DFT results

Ba8Y4CuW3O24 in No. 139
functional: r2SCAN+U with independent particles and r2SCAN+U's gap, at long wavelengths
long-wave birefringence by independent particles: 0.033
long-wave refractive index by independent particles: 2.17

Zn4Sn2SeS3Cl8 in No. 6
functional: r2SCAN+rVV10 with independent particles and HSE06's gap, at long wavelengths
long-wave birefringence by independent particles: 0.103
long-wave refractive index by independent particles: 2.11